Simulation summary

GaCdAsS [No. 160] by DD-r2SCANH with spin-orbit coupling => calculated band gap 1.56 eV
SnNb₂Ta [No. 131] by DFT-r2SCAN (remark: metallic, and in good metals electrons carry most of the heat) => electronic thermal conductivity by Wiedemann Franz at 300 K 5.7 W/(m K), bulk over shear modulus 3.69, longitudinal sound speed 4.74 km/s, transverse sound speed 2.11 km/s, mean sound speed 2.38 km/s, Debye temperature 268 K, minimum lattice thermal conductivity 0.71 W/(m K)
trigonal TiTe₂(0001) on trigonal MgBe₂N₂(0001) by r2SCAN+rVV10 (remark: this method failed a lab check: work of separation) => work of separation 0.37 J/m²
RuZr₂Si₂ [No. 71] by DFT-PBEsol => density of states within about 0.2 eV of the Fermi level 0.563 states/eV per atom
D019 Co₃Mo, +1% biaxial strain in the (0001) plane by PBEsol+DMFT => largest lasting moment of a d shell in the paramagnet 0.244 μB, largest instantaneous moment of a d shell 1.769 μB, mass enhancement of the quasiparticles 1.541
Ga₂Sr₂Te₅ [No. 29] by the learned potential PET-MAD, at its own relaxed structure and not DFT's => volume in a learned potential, at its own relaxed structure 34.69 Å³ per atom, formation energy in a learned potential, at its own relaxed structures -1.115 eV per atom, energy above rivals in a learned potential, at its own relaxed structures 53 meV per atom
MoVTa₂ [No. 225] by DFT-HSE06 => calculated band gap 0.00 eV
La₄Te₃S₄ [No. 12], free holes by HSE06 + spin-orbit coupling => highest power factor over relaxation time (300 K) 13 ×10¹⁰ W/(m K² s), highest power factor over relaxation time (600 K) 15 ×10¹⁰ W/(m K² s), highest power factor over relaxation time (900 K) 15 ×10¹⁰ W/(m K² s)